At the PBEsol level, Sr2HfTiO6 (Amm2) shows a volume of the conventional unit cell of 258.9 Å³ and a number of formula units Z of 2.

At the PBE level, trigonal GaAuSe2 (P3m1) shows a unit cell volume of 107.3 Å³ and a number of atoms in the cell of 4.